{"formula": "trigonal GeSb4Te4", "sg": "P-3m1, no. 164", "xc": "r2SCAN+D4", "cell volume (Z = 1) [Å³]": 279.6}
{"formula": "triclinic GaCd3Pd8", "sg": "P1, no. 1", "xc": "r2SCAN+D3(BJ)", "volume of the unit cell [Å³]": 186.8, "number of formula units Z": 1}
{"formula": "orthorhombic Ni5YGe3", "sg": "Pnma, no. 62", "xc": "r2SCAN", "conventional cell volume [Å³]": 492.5, "number of atoms in the cell": 36}
{"formula": "orthorhombic Sn2AgPd5", "sg": "Pbam, no. 55", "xc": "r2SCAN", "unit cell volume (Z = 2) [Å³]": 262.1}
{"formula": "monoclinic Si2AsNO", "sg": "P2_1, no. 4", "xc": "HSE06", "unit cell volume (Z = 2) [Å³]": 155.5}
{"formula": "cubic WMgSrBaO6", "sg": "F-43m, no. 216", "xc": "r2SCAN+U", "unit cell volume [Å³]": 516.0, "number of atoms in the cell": 40}
{"formula": "trigonal CaMg2PBi", "sg": "P3m1, no. 156", "xc": "PBEsol", "cell volume [Å³]": 125.5, "number of atoms in the cell": 5, "volume per atom [Å³]": 25.11}
{"formula": "Cu4PtAl5", "sg": "P4/mmm", "xc": "r2SCAN", "cell volume [Å³]": 132.6, "number of atoms in the cell": 10}
{"formula": "tetragonal GaFe7", "sg": "I4/mmm, no. 139", "xc": "r2SCAN", "unit cell volume [Å³]": 190.1, "number of atoms in the cell": 16, "volume per atom [Å³]": 11.88}
{"formula": "CaGeN2", "sg": "I-42d", "xc": "HSE06", "volume of the conventional unit cell (16 atoms) [Å³]": 210.4}
{"formula": "RuB", "sg": "Immm", "xc": "r2SCAN+SOC", "unit-cell volume (Z = 4) [Å³]": 82.03}
{"formula": "cubic HoNaCs2Cl6", "sg": "Fm-3m, no. 225", "xc": "r2SCAN+rVV10", "unit cell volume (40 atoms) [Å³]": 1193}
{"formula": "shandite Sn2Co3S2", "xc": "BEEF-vdW", "volume of the conventional unit cell (hexagonal axes, Z = 3) [Å³]": 337.5}
{"formula": "trigonal tin ditelluride", "sg": "P-3m1, no. 164", "xc": "r2SCAN+rVV10", "volume of the conventional unit cell (Z = 1) [Å³]": 92.50, "volume per atom [Å³]": 30.83}
{"formula": "monoclinic BeZnSe2", "sg": "Pm, no. 6", "xc": "r2SCAN", "unit cell volume [Å³]": 953.8, "number of formula units Z": 12}
{"formula": "hexagonal SnKAsCl2", "sg": "P-6m2, no. 187", "xc": "PET-OMat-S (machine-learned potential)", "unit cell volume (5 atoms) [Å³]": 168.3}
{"formula": "tetragonal AlYGe", "sg": "I4_1md, no. 109", "xc": "PBEsol", "volume of the unit cell [Å³]": 244.7, "number of atoms in the cell": 12}
{"formula": "Mg4Rh2Cu", "sg": "R-3m", "xc": "r2SCAN", "volume of the unit cell (hexagonal axes, 21 atoms) [Å³]": 349.4}
{"formula": "monoclinic In2Se2S", "sg": "C2/m, no. 12", "xc": "r2SCAN+rVV10", "cell volume V (Z = 4) [Å³]": 542.2}
{"formula": "double perovskite TiCoPr2O6", "xc": "r2SCAN+U", "unit cell volume (20 atoms) [Å³]": 244.6}
{"formula": "NbSe2", "sg": "R-3m", "xc": "GFN1-xTB (tight binding)", "unit cell volume (hexagonal axes, 9 atoms) [Å³]": 156.4, "volume per atom [Å³]": 17.38}
{"formula": "orthorhombic MgRb2S2", "sg": "Ibam, no. 72", "xc": "r2SCAN+rVV10", "cell volume (20 atoms) [Å³]": 592.8, "volume per atom [Å³]": 29.64}
{"formula": "tetragonal ordered ZnSn0.5Si0.5Sb2", "sg": "I-4, no. 82", "xc": "WC", "volume of the conventional unit cell (16 atoms) [Å³]": 474.0}
{"formula": "trigonal SnWS3Se", "sg": "P3m1, no. 156", "xc": "LDA", "unit cell volume [Å³]": 117.7, "number of formula units Z": 1}